Calculated properties

Q: What does DFT (PBEsol) give for orthorhombic FeMn2Ru6Nb3 [Immm]?
A: The unit cell volume is 342.3 Å³ and the number of formula units Z is 2.

Task: estimate the r2SCAN+rVV10 result for tetragonal Al4In6Cd5S20 [I-4].
Answer: cell volume 1679 Å³ and number of formula units Z 2

Task: estimate the HSE06 hybrid DFT result for TlSeO2F [P21/m].
Answer: cell volume V 215.3 Å³ and number of atoms in the cell 10

Q: What does SevenNet-l3i5 (machine-learned potential) give for orthorhombic LuTaO4 (lutetium orthotantalate) [Pmn21]?
A: The conventional cell volume (Z = 2) is 255.8 Å³.

Task: estimate the r2SCAN+rVV10 result for cubic Ta3AlN6 [Ia-3].
Answer: unit-cell volume (80 atoms) 884.0 Å³

Task: estimate the vdW-DF3-opt2 result for tetragonal ZnMgSr [P4/nmm].
Answer: volume of the conventional unit cell 163.7 Å³ and number of atoms in the cell 6

Q: What does PBE+D3(BJ) give for monoclinic BiSbSe3 [Cm]?
A: The volume of the conventional unit cell (20 atoms) is 535.7 Å³.

Q: What does MACE-MPA-0 (machine-learned potential) give for monoclinic Ge3Sn2SiN8 [Pm]?
A: The unit cell volume (14 atoms) is 192.1 Å³.

Task: estimate the r2SCAN meta-GGA result for cubic AlAgPdHf [P-43m].
Answer: cell volume 271.3 Å³, number of atoms in the cell 16 and volume per atom 16.96 Å³

Q: What does HSE06 hybrid DFT give for monoclinic In2Rb2Se3S [Pm]?
A: The unit cell volume is 223.7 Å³ and the number of atoms in the cell is 8.

Task: estimate the r2SCAN+rVV10 result for hexagonal BiLiNa2 [P63/mmc].
Answer: unit cell volume 214.7 Å³ and number of formula units Z 2

Q: What does r2SCAN meta-GGA give for tetragonal Os3Ti2Hf [P4/mmm]?
A: The unit cell volume (Z = 2) is 185.4 Å³.

Task: estimate the SevenNet-0 (machine-learned potential) result for triclinic Cd2Zn2SeS3 [P1].
Answer: unit-cell volume 185.6 Å³ and number of formula units Z 1

Q: What does CHGNet 0.3.0 (machine-learned potential) give for tetragonal FeO (iron monoxide) [P42/mmc] (remark: not the ground state)?
A: The unit cell volume is 50.87 Å³, the number of formula units Z is 2 and the volume per atom is 12.72 Å³.

Q: What does DFT (PBEsol) give for Y3SeS2 [P-3m1]?
A: The cell volume V (6 atoms) is 127.3 Å³.

Task: estimate the SevenNet-l3i5 (machine-learned potential) result for hexagonal CuNi [P63/mmc].
Answer: unit cell volume (Z = 2) 44.90 Å³